Simulation summary

Ag₂BeGeSe₄ [I4̄], vanadium substituting for Ge | r2SCAN with HSE06 band edges | zero phonon line (hole capture at charge -1) 0.94 eV | relaxation energy (hole capture at charge -1) 0.14 eV | mean phonon energy (hole capture at charge -1) 31 meV | lower bound on the Huang Rhys factor (hole capture at charge -1) 4.5 | classical barrier to nonradiative capture (hole capture at charge -1) 1.16 eV | emission peak if radiative (hole capture at charge -1) 0.81 eV
BiRuTe [P21/c] | r2SCAN meta-GGA | formation energy -0.22 eV/atom